r2SCAN+U gives Ca2TiReO6 (space group P21/m) a VB1–VB2 splitting in the spin channel of the VBM of 0.00 eV.